Simulation summary

α-quartz silicon dioxide, Liᵢ–N_O pair; PBE0 (remark: the host may rearrange around N_O–Li_i(-2); some electrons of N_O–Li_i(-2) may be the host's own; the host may rearrange around Li_i(-1)); binding energy (positive if they attract) (N_O(-1) + Li_i(-1) → N_O–Li_i(-2)): -0.11 eV
magnesium cyanamide in Pnma, no. 62, at 3 GPa; rMS-RPBEl; volume: 10.6 Å³/atom
Zn₂WO₄ in C2/c, no. 15, Znᵢ; r2SCAN with HSE06 band edges (remark: further charges may be stable); transition level above valence band (+2/0): 1.07 eV
Y8P4Se3 in C2/m; DFT-r2SCAN; reflectance (450 nm): 24 %; reflectance (550 nm): 21 %; reflectance (633 nm): 22 %; reflectance (650 nm): 26 %
La5GaTe8 in I-4, electrons; HSE06 + spin-orbit coupling; Seebeck coefficient at 900 K (doping 1e+18 per cm³): -636 μV/K; Seebeck coefficient at 900 K (doping 1e+19 per cm³): -442 μV/K; Seebeck coefficient at 900 K (doping 1e+20 per cm³): -264 μV/K; Seebeck coefficient at 900 K (doping 1e+21 per cm³): -141 μV/K
RbLuBeSe3 in Cmcm; r2SCAN+rVV10; formation energy: -1.61 eV/atom
Fe₃Zn in Pm3̄m, no. 221; DFT-r2SCAN; volume: 12.1 Å³/atom
orthorhombic TlAgTe(100)/trigonal SiO₂(101̄0) interface; r2SCAN+rVV10; shortest distance across: 2.37 Å
MgHgSi₂P₄ in I4̄, no. 82, Vac_P, in the growth that favours it most; r2SCAN with HSE06 band edges (remark: further charges may be stable); formation energy with Fermi level at valence band top (charge -3): 8.18 eV
Ca₂PdAl₃ in R3̄m, no. 166; DFT-r2SCAN; interband ε2 (3 eV): 5.4; interband ε2 (5 eV): 6.7
Ga₂Al₂N₃As in P3m1, no. 156; DFT-r2SCAN; lowest optical phonon at the zone centre (negative if imaginary): 62.28 cm⁻¹
Ni(111)/B-terminated aluminium diboride-structured MgB₂(0001) interface; r2SCAN+rVV10 (remark: this method failed its lab check); work of separation: 5.12 J/m²; work of adhesion (at most twice the metal's surface energy): 4.94 J/m²; contact angle: 0 degrees
Hg2Zn2OF6 in Fd-3m, at 300 K; DFT-r2SCAN; frequency below which heat is carried (50%): 38 cm-1; frequency below which heat is carried (90%): 227 cm-1
lithium zinc arsenide in P6₃/mmc, no. 194; DFT-PBEsol; elastic constant C13: 17.76 GPa; elastic constant C33: 32.13 GPa; elastic constant C44: 14.36 GPa; Poisson's ratio (Hill average): 0.284; longitudinal speed of sound in a polycrystal: 4.043 km/s; transverse speed of sound in a polycrystal: 2.221 km/s
rock-salt titanium mononitride, Ti-vacancy-assisted migration of Ti-site Ga; DFT-r2SCAN (remark: The lowest form has the vacancy as far from the guest as the definition allows, so they may repel, and be kept together only by the definition); migration barrier (in all three dimensions): 3.76 eV; top of the highest hop in which the guest moves: 1.50 eV
V3MoFe2 in P4/mmm; DFT-r2SCAN; absorption of a small sphere in water (400 to 700 nm): 9.8 μm²/μm³; absorption of a small sphere in water (700 to 1350 nm): 4.5 μm²/μm³
Na₂Pd(SeO₃)₂ in C2/m, no. 12; DFT-r2SCAN; electron density of states mass: 5.0 m_e; effective density of conduction states at 300 K: 2.8e+20 per cm³; distance to the next conduction band: 1.97 eV; hole mass: 9.9 m_e; hole density of states mass: 20 m_e; effective density of valence states at 300 K: 2.2e+21 per cm³
cubic HfB₁₂(110)/monoclinic Mg₃P₂O₈(011) stack; r2SCAN+rVV10 with HSE06 band edges (remark: this method failed a lab check: a barrier's change between two metals on one substrate); electron barrier: 2.93 eV; hole barrier: 4.32 eV
cupromolybdite (Cu₃Mo₂O₉), neutral Vac_Cu, site 4a at 0 0 0, Cu-rich; DFT-r2SCAN; unrelaxed formation energy: 3.99 eV; change of net moment: 1 μB
KLiPt₃Zn₂Al₃ in P4/nmm, no. 129; r2SCAN+rVV10; magnetic moment: 0.00 μB/atom
Cu₂HfIn in P6₃/mmc, no. 194; DFT-r2SCAN; states at the Fermi level: 0.31 per eV per atom
C₁₆H₉NO₂S in P1̄, no. 2; r2SCAN+rVV10; mean Bader charge (C): 0.17 e; mean Bader charge (H): 0.07 e; mean Bader charge (O): -1.19 e; mean Bader charge (N): -1.26 e; mean Bader charge (S): 0.27 e
Ba₂PtZn in Amm2, no. 38; DFT-r2SCAN; formation energy: -0.57 eV/atom
a-AsSbTe (atomic ratio As:Sb:Te = 29:20:51); r2SCAN+rVV10 (remark: a learned potential made the glass; its conductivities tend to be high); Cahill-Pohl minimum thermal conductivity at 300 K: 0.25 W/(m K); Cahill-Pohl minimum thermal conductivity at high temperature: 0.25 W/(m K); longitudinal speed of sound: 2.26 km/s; transverse speed of sound: 1.20 km/s